Calculated properties

| Crystal | Symmetry | Functional | Result | lab value |
|---|---|---|---|---|
| trigonal Al₂Pt₃PdY₂ | P3m1 | DFT-r2SCAN | states at Fermi level with spin-orbit coupling 0.50 per eV per atom | - |
| hexagonal Ir | P6₃/mmc | DFT-r2SCAN | states at Fermi level with spin-orbit coupling 0.99 per eV per atom; cohesive energy with spin-orbit coupling 6.35 eV/atom | Ir (fcc, Fm-3m): cohesive energy = 665.3 kJ/mol, or 6.895 eV per atom (sublimation enthalpy at 298 K) |
| orthorhombic IrLa₃ | Pnma | DFT-r2SCAN | states at Fermi level with spin-orbit coupling 0.97 per eV per atom; cohesive energy with spin-orbit coupling 5.01 eV/atom | - |
| AuSb3 | Cmmm | r2SCAN+rVV10 | states at Fermi level with spin-orbit coupling 0.45 per eV per atom | - |
| orthorhombic Sn₂Fe | Fddd | DFT-r2SCAN | states at Fermi level with spin-orbit coupling 0.43 per eV per atom | - |
| rhombohedral Bi₃CaO₆ | R3̄ | DFT-r2SCAN | states at Fermi level with spin-orbit coupling 0.24 per eV per atom | - |
| monoclinic ZnAu₆Zr₂ | C2/m | DFT-r2SCAN | states at Fermi level with spin-orbit coupling 0.36 per eV per atom | - |
| orthorhombic CuCo₂Hf₂ | Immm | DFT-r2SCAN | states at Fermi level with spin-orbit coupling 0.69 per eV per atom; cohesive energy with spin-orbit coupling 5.27 eV/atom | - |
| hexagonal Au₆Sr₂Si₃ | P6̄2m | DFT-r2SCAN | states at Fermi level with spin-orbit coupling 0.44 per eV per atom | - |
| monoclinic V₂PtTe₆ | C2/m | r2SCAN+rVV10 | states at Fermi level with spin-orbit coupling 0.26 per eV per atom | - |
| orthorhombic PtTa₂S₅ | Cmcm | r2SCAN+rVV10 | states at Fermi level with spin-orbit coupling 0.10 per eV per atom; cohesive energy with spin-orbit coupling 5.52 eV/atom | - |
| orthorhombic Pt₃Sc₂Ge₂ | Pbam | DFT-r2SCAN | states at Fermi level with spin-orbit coupling 0.22 per eV per atom | - |
| monoclinic Sn₂Ga₄In | C2/c | DFT-r2SCAN | states at Fermi level with spin-orbit coupling 0.28 per eV per atom | - |
| hexagonal Sn₃Fe₂Ti₃ | P6̄2m | DFT-r2SCAN | states at Fermi level with spin-orbit coupling 0.35 per eV per atom | - |
| PaTcO5 | C2/c | DFT-r2SCAN | states at Fermi level with spin-orbit coupling 0.30 per eV per atom | - |
| tetragonal CuPdHf | P4/nmm | DFT-r2SCAN | states at Fermi level with spin-orbit coupling 0.32 per eV per atom | - |